First-principles data

With r2SCAN + SOC, we obtain for Bi2 Mn1 Sr1 (space group #139) a manganese orbital moment m<sub>orb</sub> for S ∥ c of 0.071 μ_B and an orbital moment per Mn atom (M ∥ a) of 0.064 μ_B.

Calculations on Mg4 Rh5 V1 (space group #123) with r2SCAN + SOC yield a vanadium orbital moment m<sub>orb</sub> for S ∥ c of -0.002 μ_B and an orbital moment per V atom (M ∥ a) of 0.006 μ_B.

Calculations on Co2 Nb1 Ni1 (space group #166) with r2SCAN + SOC yield a nickel orbital moment m<sub>orb</sub> for S ∥ c of 0.003 μ_B and an orbital moment per Ni atom (M ∥ a) of 0.000 μ_B.

With r2SCAN + SOC, we obtain for Cr1 Li4 O4 (space group #63) a chromium orbital moment m<sub>orb</sub> for S ∥ c of -0.030 μ_B and an orbital moment per Cr atom (M ∥ a) of -0.031 μ_B.